Calculated properties

Ti₃ZnGa₈ (P4/mmm) by r²SCAN -> net moment 0.00 μB/formula unit
SrNi₂Ga₂O₇ (C2/c) by r²SCAN -> net moment 0.00 μB/formula unit